Q: What does r2SCAN+U give for BaCaMn₂O₅ (space group P4/mmm) (T/K = 600)?
A: The cubic forces at classical thermal displacements percent of harmonic is 22, the four phonon percent of heat carrying phonons scattering is 13 and the tunnelling percent of conductivity is 12.

Task: estimate the DFT (r2SCAN) result for Tl₂BeF₄ (space group Pnma).
Answer: shear modulus 9.2 GPa, Young's modulus 25.3 GPa, Poisson ratio 0.37, density 7.16 g/cm³, hydrostatic bulk modulus 30.8 GPa and universal anisotropy index 0.88